First-principles data

## NiSe2 [No. 164]
r2SCAN+rVV10 results
unscreened plasma energy of free electrons: 4.44 eV
least unscreened plasma energy over polarisations: 4.33 eV
lowest plasmon: 6.08 eV
plasmonic quality −ε1/ε2 at 633 nm: 0.25
sunlight absorbed by an opaque piece: 37 %
daylight through a 10 nm film: 20 %

## Sc3Cu9Ga2 [Immm]
r2SCAN meta-GGA results
unscreened plasma energy of free electrons: 4.33 eV
least unscreened plasma energy over polarisations: 3.81 eV
lowest plasmon: 13.31 eV
plasmonic quality −ε1/ε2 at 633 nm: 0.86
sunlight absorbed by an opaque piece: 33 %
daylight through a 10 nm film: 35 %

## TiNbO4 [No. 65]
r2SCAN+U results
unscreened plasma energy of free electrons: 2.53 eV
least unscreened plasma energy over polarisations: 2.11 eV
lowest plasmon: 1.57 eV
width of clear window above plasmon: 2.22 eV
sunlight absorbed by an opaque piece: 76 %
daylight through a 10 nm film: 91 %

## In8Sn [No. 139]
r2SCAN meta-GGA results
unscreened plasma energy of free electrons: 8.84 eV
least unscreened plasma energy over polarisations: 8.67 eV
lowest plasmon: 11.27 eV
plasmonic quality −ε1/ε2 at 633 nm: 2.2
sunlight absorbed by an opaque piece: 11 %
daylight through a 10 nm film: 13 %

## Sc2Pt2Sn [No. 127]
r2SCAN meta-GGA results
unscreened plasma energy of free electrons: 4.73 eV
least unscreened plasma energy over polarisations: 3.66 eV
lowest plasmon: 13.29 eV
plasmonic quality −ε1/ε2 at 633 nm: 0.13
sunlight absorbed by an opaque piece: 38 %
daylight through a 10 nm film: 25 %

## La3Ni9Si2 [Immm]
r2SCAN meta-GGA results
unscreened plasma energy of free electrons: 2.89 eV
least unscreened plasma energy over polarisations: 1.80 eV
lowest plasmon: 12.60 eV
plasmonic quality −ε1/ε2 at 633 nm: 0.13
sunlight absorbed by an opaque piece: 40 %
daylight through a 10 nm film: 23 %

## La6AsSe3S2 [No. 12]
r2SCAN+rVV10 results
unscreened plasma energy of free electrons: 3.72 eV
least unscreened plasma energy over polarisations: 3.07 eV
lowest plasmon: 1.94 eV
width of clear window above plasmon: 0.00 eV
sunlight absorbed by an opaque piece: 48 %
daylight through a 10 nm film: 76 %

## ScPtCu2 [No. 59]
r2SCAN meta-GGA results
unscreened plasma energy of free electrons: 4.68 eV
least unscreened plasma energy over polarisations: 4.06 eV
lowest plasmon: 13.10 eV
sunlight absorbed by an opaque piece: 45 %
daylight through a 10 nm film: 25 %
width of hyperbolic range: 0.00 eV

## Mg2Ag5In3 [C2/m]
r2SCAN meta-GGA results
unscreened plasma energy of free electrons: 6.25 eV
least unscreened plasma energy over polarisations: 5.38 eV
lowest plasmon: 9.53 eV
plasmonic quality −ε1/ε2 at 633 nm: 0.78
sunlight absorbed by an opaque piece: 23 %
daylight through a 10 nm film: 17 %

## Sc6FeGa2 [P-62m]
r2SCAN meta-GGA results
unscreened plasma energy of free electrons: 2.50 eV
least unscreened plasma energy over polarisations: 1.36 eV
lowest plasmon: 13.97 eV
sunlight absorbed by an opaque piece: 47 %
daylight through a 10 nm film: 36 %
width of hyperbolic range: 0.00 eV

## VNi2Pt [No. 139]
r2SCAN meta-GGA results
unscreened plasma energy of free electrons: 3.96 eV
least unscreened plasma energy over polarisations: 3.61 eV
lowest plasmon: 22.40 eV
plasmonic quality −ε1/ε2 at 633 nm: 0.06
sunlight absorbed by an opaque piece: 33 %
daylight through a 10 nm film: 8 %

## YCo3 [R-3m]
r2SCAN meta-GGA results
unscreened plasma energy of free electrons: 3.12 eV
least unscreened plasma energy over polarisations: 3.06 eV
lowest plasmon: 14.20 eV
plasmonic quality −ε1/ε2 at 633 nm: 0.10
sunlight absorbed by an opaque piece: 38 %
daylight through a 10 nm film: 19 %

## Y3Pd2Zn [No. 164]
r2SCAN meta-GGA results
unscreened plasma energy of free electrons: 4.31 eV
least unscreened plasma energy over polarisations: 3.95 eV
lowest plasmon: 11.67 eV
plasmonic quality −ε1/ε2 at 633 nm: 0.48
sunlight absorbed by an opaque piece: 39 %
daylight through a 10 nm film: 52 %

## BaNi2In5 [No. 71]
r2SCAN meta-GGA results
unscreened plasma energy of free electrons: 4.20 eV
least unscreened plasma energy over polarisations: 3.65 eV
lowest plasmon: 11.33 eV
plasmonic quality −ε1/ε2 at 633 nm: 0.25
sunlight absorbed by an opaque piece: 39 %
daylight through a 10 nm film: 27 %

## La3In2Sn [No. 164]
r2SCAN meta-GGA results
unscreened plasma energy of free electrons: 3.00 eV
least unscreened plasma energy over polarisations: 2.94 eV
lowest plasmon: 11.74 eV
plasmonic quality −ε1/ε2 at 633 nm: 0.40
sunlight absorbed by an opaque piece: 39 %
daylight through a 10 nm film: 26 %

## Mg2Ag [P-62m]
r2SCAN meta-GGA results
unscreened plasma energy of free electrons: 6.46 eV
least unscreened plasma energy over polarisations: 5.63 eV
lowest plasmon: 9.73 eV
plasmonic quality −ε1/ε2 at 633 nm: 0.81
sunlight absorbed by an opaque piece: 18 %
daylight through a 10 nm film: 18 %